DFT results

## V2PtTe6 [No. 12], sheet, 1L
HSE06+D3(BJ) results
density of electronic states g(E) within roughly 0.2 eV on either side of the Fermi level: 0.267 states/eV per atom
spin polarization around the Fermi energy: 11.43 %
maximum site-projected spin moment: 1.979 μB

## Cd4PbTe5 [R-3m], at 1.5 GPa
LDA results
remark: doubtful
density of electronic states g(E) within roughly 0.2 eV on either side of the Fermi level: 0.330 states/eV per atom